{"formula": "Li2TlAlTe4", "sg": "I-4", "xc": "DFT-HSE06", "calculated Eg (direct) [eV]": 1.97, "calculated electronic band gap Eg with SOC included [eV]": 1.42, "calculated lowest direct energy gap with spin–orbit effects [eV]": 1.68}
{"formula": "FrRb2PtO2", "sg": "Pnnm", "xc": "DFT-HSE06", "calculated Eg (direct) [eV]": 1.71}
{"formula": "SrCa2TeO6", "sg": "P21/c", "xc": "DFT-HSE06", "calculated Eg (direct) [eV]": 5.42, "calculated electronic band gap Eg with SOC included [eV]": 5.14, "calculated lowest direct energy gap with spin–orbit effects [eV]": 5.43}
{"formula": "CaO2", "sg": "Pa-3", "xc": "DFT-HSE06", "calculated Eg (direct) [eV]": 5.74}
{"formula": "CeIn2WO8", "sg": "Cmmm", "xc": "DFT-r2SCAN", "calculated Eg (direct) [eV]": 2.22, "calculated electronic band gap Eg with SOC included [eV]": 2.09}
{"formula": "ZnTe (zinc telluride)", "sg": "R-3m", "xc": "DFT-HSE06", "calculated Eg (direct) [eV]": 1.75, "calculated electronic band gap Eg with SOC included [eV]": 1.46, "calculated lowest direct energy gap with spin–orbit effects [eV]": 1.46, "lab value": "ZnTe (F-43m): band gap = 2.26 eV (298 K); ZnTe (cubic, F-43m): band gap = 2.28 eV (300 K, direct)"}
{"formula": "C12H16Cl2N4Ni", "sg": "P2_1/c", "xc": "DFT-HSE06", "calculated Eg (direct) [eV]": 4.40}
{"formula": "FrRb3I4", "sg": "Cmmm", "xc": "DFT-HSE06", "calculated Eg (direct) [eV]": 4.77, "calculated electronic band gap Eg with SOC included [eV]": 4.41, "calculated lowest direct energy gap with spin–orbit effects [eV]": 4.41}